{"formula": "Ag1 Al3 Pd3", "sg": "Imm2", "xc": "r2SCAN", "unit cell volume (14 atoms) [Å³]": 211.1}
{"formula": "NbW3Si8", "sg": "Pmmm", "xc": "SCAN", "cell volume V [Å³]": 163.1, "number of formula units Z": 1}
{"formula": "Au2 Li1 Zn4", "sg": "R-3m", "xc": "PET-MAD-S 1.6 (machine-learned potential)", "unit cell volume (hexagonal axes, Z = 3) [Å³]": 338.4, "volume per atom [Å³]": 16.11}
{"formula": "sodium hexafluorobismuthate (NaBiF6)", "sg": "R-3", "xc": "r2SCAN+rVV10", "conventional cell volume (hexagonal axes, Z = 3) [Å³]": 353.3}
{"formula": "Hf2 P4 Pd4 Ti1", "sg": "Pm", "xc": "r2SCAN", "volume of the unit cell [Å³]": 177.1, "number of formula units Z": 1, "volume per atom [Å³]": 16.10}
{"formula": "Cu1 Hf1 Pd1 Rh1", "sg": "Pmmm", "xc": "PET-OMAD-S (machine-learned potential)", "unit cell volume [Å³]": 58.37, "number of atoms in the cell": 4}
{"formula": "S5 Sb1 Sc1 Sn1", "sg": "Pnma", "xc": "r2SCAN+rVV10", "unit cell volume (32 atoms) [Å³]": 769.0}
{"formula": "CsFeMoO5", "sg": "Pna21", "xc": "r2SCAN", "unit-cell volume (Z = 8) [Å³]": 1114}
{"formula": "Cu2 Ge1 Se4 Sr1", "sg": "Ama2", "xc": "HSE06", "unit-cell volume (32 atoms) [Å³]": 773.1}
{"formula": "Ag1 S4 Si1 Tl1 Zn1", "sg": "I-4", "xc": "r2SCAN+rVV10", "cell volume [Å³]": 346.7, "number of atoms in the cell": 16}
{"formula": "MgAl3", "sg": "Pm-3m", "xc": "HSE06", "volume of the conventional unit cell [Å³]": 70.20, "number of formula units Z": 1}
{"formula": "BNH5Cl", "sg": "Cmc21", "xc": "SevenNet-l3i5+D3(BJ) (machine-learned potential)", "unit cell volume [Å³]": 305.1, "number of atoms in the cell": 32}
{"formula": "Cu1 Mo3", "sg": "Immm", "xc": "HSE06", "unit cell volume (8 atoms) [Å³]": 117.7}
{"formula": "Ta2As", "sg": "P63/mmc", "xc": "r2SCAN+rVV10", "unit cell volume (6 atoms) [Å³]": 105.2, "volume per atom [Å³]": 17.53}
{"formula": "N3 Nb2 Ti1", "sg": "C2/m", "xc": "PET-OMat-S (machine-learned potential)", "cell volume (24 atoms) [Å³]": 253.7, "volume per atom [Å³]": 10.57}
{"formula": "CrRu2Ga2", "sg": "I4/mmm", "xc": "PBEsol", "unit cell volume [Å³]": 134.2, "number of atoms in the cell": 10, "volume per atom [Å³]": 13.42}